DFT results

| Formula | Symmetry | System | Theory | Calculated Eg^dir [eV] |
|---|---|---|---|---|
| C12H12N2Se2 | P-1, no. 2 | - | DSH | 4.374 |
| NbPtGa | F-43m | - | TPSSh | 0.980 |
| La2Zr2O5Te2 | I4/mmm, no. 139 | at 3 GPa | HSE06 | 1.593 |
| In3Al2P4As | Imm2 | (010) surface, 4.1 Å film | HSE06 | 2.381 |
| Cu2YGaSe4 | I-42m, no. 121 | - | HSEsol | 2.196 |
| Mg4CdZnO6 | P-3m1 | - | M06-HF | 11.64 |
| GeBiTe3 | R-3 | +3% uniaxial strain along [1-100] | DD-r2SCANH | 0.764 |
| Al5AgSeS7 | R3m | - | mTASK | 2.950 |
| HgScOSe | C2/m, no. 12 | - | HSE06 | 2.031 |
| Na2SnMoN4 | I-4, no. 82 | - | LDA | 1.730 |
| Mo3WTe8 | Imm2, no. 44 | +1.5% biaxial strain in the (010) plane, other dimensions held | r2SCAN+rVV10 | 0.916 |
| CsMgZnBO3Br2 | R3, no. 146 | - | vdW-DF-cx | 4.283 |